Calculated properties

DFT (r2SCAN) run on YAu2Zn2Ga2 (R-3m) finished: Im ε_inter at ħω = 0.5 eV = 56, Im ε_inter at ħω = 0.75 eV = 62, Im ε_inter at ħω = 1 eV = 39, Im ε_inter at ħω = 1.25 eV = 27, Im ε_inter at ħω = 1.5 eV = 20, Im ε_inter at ħω = 2 eV = 13
DFT (r2SCAN) run on FeCo2Pt (I4/mmm) finished: Im ε_inter at ħω = 0.5 eV = 68, Im ε_inter at ħω = 0.75 eV = 44, Im ε_inter at ħω = 1 eV = 32, Im ε_inter at ħω = 1.25 eV = 31, Im ε_inter at ħω = 1.5 eV = 32, Im ε_inter at ħω = 2 eV = 26